DFT results

| formula | symmetry | functional | remark | total spin moment [μB per formula unit] |
|---|---|---|---|---|
| Fe$_2$Cs$_2$Cl$_3$I$_3$ | Cm | HSEsol | another spin order may be lower | 8.0 |